DFT results

With r²SCAN, we obtain for NiGaS2 [No. 160] a number of electrons in occupied 3d states per Ni atom of 8.8, an occupied Ni 3d band center relative to the Fermi level of -1.59 eV, a number of electrons in occupied 4s states per Ga atom of 1.0, an occupied Ga 4s band center relative to the Fermi level of -8.54 eV, a number of electrons in occupied 4p states per Ga atom of 1.7 and a number of electrons in occupied 3p states per S atom of 4.6.

With r²SCAN+rVV10, we obtain for C4H4Cl6Ga2N2 [P21/c] a number of electrons in occupied 4s states per Ga atom of 0.8, an occupied Ga 4s band center relative to the valence band maximum of -7.40 eV, a number of electrons in occupied 4p states per Ga atom of 0.9, an occupied Ga 4p band center relative to the valence band maximum of -2.35 eV, a number of electrons in occupied 2p states per C atom of 2.7 and an occupied C 2p band center relative to the valence band maximum of -5.24 eV.

Calculations on PaPuO4 [No. 141] with r²SCAN+U yield a number of electrons in occupied 5f states per Pu atom of 5.2, an occupied Pu 5f band center relative to the valence band maximum of -0.80 eV, a number of electrons in occupied 2p states per O atom of 4.6 and an occupied O 2p band center relative to the valence band maximum of -4.54 eV.

Calculations on LaRh5Sn2 [No. 71] with r²SCAN yield a number of electrons in occupied 5d states per La atom of 2.0, an occupied La 5d band center relative to the Fermi level of -2.38 eV, a number of electrons in occupied 4f states per La atom of 0.2, an occupied La 4f band center relative to the Fermi level of -1.64 eV, a number of electrons in occupied 4d states per Rh atom of 8.4 and an occupied Rh 4d band center relative to the Fermi level of -2.28 eV.

Calculations on Fe5RhIr2 [No. 139] with r²SCAN yield a number of electrons in occupied 3d states per Fe atom of 6.5, an occupied Fe 3d band center relative to the Fermi level of -3.42 eV, a number of electrons in occupied 4d states per Rh atom of 8.4, an occupied Rh 4d band center relative to the Fermi level of -3.35 eV, a number of electrons in occupied 5d states per Ir atom of 8.1 and an occupied Ir 5d band center relative to the Fermi level of -3.52 eV.

With r²SCAN, we obtain for LaNiRhSnP [P4/nmm] a number of electrons in occupied 5d states per La atom of 2.2, an occupied La 5d band center relative to the Fermi level of -2.80 eV, a number of electrons in occupied 4f states per La atom of 0.2, an occupied La 4f band center relative to the Fermi level of -1.92 eV, a number of electrons in occupied 3d states per Ni atom of 8.9 and an occupied Ni 3d band center relative to the Fermi level of -1.83 eV.

Calculations on MnPt5Bi [No. 123] with r²SCAN yield a number of electrons in occupied 6p states per Bi atom of 3.1 and an occupied Bi 6p band center relative to the Fermi level of -4.05 eV.

Calculations on Hf2ZnIn [No. 123] with r²SCAN yield a number of electrons in occupied 5p states per In atom of 2.3 and an occupied In 5p band center relative to the Fermi level of -3.17 eV.

With r²SCAN, we obtain for Y3Ag2In9 [Immm] a number of electrons in occupied 4d states per Y atom of 2.1, an occupied Y 4d band center relative to the Fermi level of -2.02 eV, a number of electrons in occupied 4d states per Ag atom of 9.7, an occupied Ag 4d band center relative to the Fermi level of -5.52 eV, a number of electrons in occupied 5s states per In atom of 1.1 and an occupied In 5s band center relative to the Fermi level of -6.16 eV.

Calculations on CeAl [No. 63] with r²SCAN yield a number of electrons in occupied 5d states per Ce atom of 2.3, an occupied Ce 5d band center relative to the Fermi level of -1.64 eV, a number of electrons in occupied 4f states per Ce atom of 1.1, an occupied Ce 4f band center relative to the Fermi level of -0.36 eV, a number of electrons in occupied 3p states per Al atom of 2.1 and an occupied Al 3p band center relative to the Fermi level of -2.08 eV.

With r²SCAN, we obtain for Sc3NiN [No. 63] a number of electrons in occupied 3d states per Sc atom of 1.7, an occupied Sc 3d band center relative to the Fermi level of -1.95 eV, a number of electrons in occupied 3d states per Ni atom of 8.9, an occupied Ni 3d band center relative to the Fermi level of -1.97 eV, a number of electrons in occupied 2p states per N atom of 4.3 and an occupied N 2p band center relative to the Fermi level of -3.90 eV.

Calculations on Cr2IrTe6 [No. 12] with r²SCAN+rVV10 yield a number of electrons in occupied 5p states per Te atom of 4.2 and an occupied Te 5p band center relative to the Fermi level of -2.85 eV.

Calculations on ScPd4Pt [Cmmm] with r²SCAN yield a number of electrons in occupied 3d states per Sc atom of 1.7, an occupied Sc 3d band center relative to the Fermi level of -2.83 eV, a number of electrons in occupied 4d states per Pd atom of 9.3, an occupied Pd 4d band center relative to the Fermi level of -2.64 eV, a number of electrons in occupied 5d states per Pt atom of 9.0 and an occupied Pt 5d band center relative to the Fermi level of -3.16 eV.

With r²SCAN, we obtain for Zr2CoNi [No. 2] a number of electrons in occupied 4d states per Zr atom of 3.1, an occupied Zr 4d band center relative to the Fermi level of -2.17 eV, a number of electrons in occupied 3d states per Co atom of 7.9, an occupied Co 3d band center relative to the Fermi level of -1.65 eV, a number of electrons in occupied 3d states per Ni atom of 8.8 and an occupied Ni 3d band center relative to the Fermi level of -2.28 eV.

With r²SCAN, we obtain for Ca2FeIr4Si3 [P-4m2] a number of electrons in occupied 3d states per Fe atom of 6.6, an occupied Fe 3d band center relative to the Fermi level of -3.53 eV, a number of electrons in occupied 5d states per Ir atom of 8.3, an occupied Ir 5d band center relative to the Fermi level of -3.34 eV, a number of electrons in occupied 3p states per Si atom of 3.0 and an occupied Si 3p band center relative to the Fermi level of -4.27 eV.

Calculations on LiPm2FeO6 [No. 148] with r²SCAN+U yield a number of electrons in occupied 5d states per Pm atom of 1.2, an occupied Pm 5d band center relative to the valence band maximum of -2.65 eV, a number of electrons in occupied 3d states per Fe atom of 5.6, an occupied Fe 3d band center relative to the valence band maximum of -5.46 eV, a number of electrons in occupied 2p states per O atom of 4.9 and an occupied O 2p band center relative to the valence band maximum of -2.17 eV.

Calculations on Hf2Zn3 [No. 63] with r²SCAN yield a number of electrons in occupied 5d states per Hf atom of 3.5, an occupied Hf 5d band center relative to the Fermi level of -1.80 eV, a number of electrons in occupied 3d states per Zn atom of 9.9 and an occupied Zn 3d band center relative to the Fermi level of -7.29 eV.

With r²SCAN, we obtain for Ta2V3B6 [No. 65] a number of electrons in occupied 5d states per Ta atom of 4.0, an occupied Ta 5d band center relative to the Fermi level of -3.70 eV, a number of electrons in occupied 3d states per V atom of 3.9, an occupied V 3d band center relative to the Fermi level of -2.68 eV, a number of electrons in occupied 2p states per B atom of 2.6 and an occupied B 2p band center relative to the Fermi level of -5.26 eV.

With r²SCAN+U, we obtain for CdNi(TeO3)2 [No. 1] a number of electrons in occupied 5p states per Te atom of 1.9, an occupied Te 5p band center relative to the valence band maximum of -4.68 eV, a number of electrons in occupied 2p states per O atom of 5.1 and an occupied O 2p band center relative to the valence band maximum of -3.24 eV.

With r²SCAN, we obtain for Sc4ZrAl [Cmmm] a number of electrons in occupied 3d states per Sc atom of 1.8, an occupied Sc 3d band center relative to the Fermi level of -0.98 eV, a number of electrons in occupied 4d states per Zr atom of 3.3, an occupied Zr 4d band center relative to the Fermi level of -1.17 eV, a number of electrons in occupied 3p states per Al atom of 2.7 and an occupied Al 3p band center relative to the Fermi level of -1.96 eV.

With r²SCAN, we obtain for CsRh(SO4)2 [No. 147] a number of electrons in occupied 5p states per Cs atom of 6.0, an occupied Cs 5p band center relative to the valence band maximum of -6.55 eV, a number of electrons in occupied 4d states per Rh atom of 7.3, an occupied Rh 4d band center relative to the valence band maximum of -1.95 eV, a number of electrons in occupied 3p states per S atom of 1.2 and an occupied S 3p band center relative to the valence band maximum of -7.28 eV.

With r²SCAN, we obtain for TaNbPdPt [No. 99] a number of electrons in occupied 5d states per Ta atom of 3.8, an occupied Ta 5d band center relative to the Fermi level of -3.00 eV, a number of electrons in occupied 4d states per Nb atom of 4.1, an occupied Nb 4d band center relative to the Fermi level of -2.63 eV, a number of electrons in occupied 4d states per Pd atom of 9.1 and an occupied Pd 4d band center relative to the Fermi level of -3.80 eV.

Calculations on Ba11Cd6Sb12 [C2/m] with r²SCAN+rVV10 yield a number of electrons in occupied 5p states per Sb atom of 4.7 and an occupied Sb 5p band center relative to the valence band maximum of -1.67 eV.

With r²SCAN, we obtain for C15 CaNi2 [No. 227] a number of electrons in occupied 3d states per Ni atom of 9.0 and an occupied Ni 3d band center relative to the Fermi level of -1.71 eV.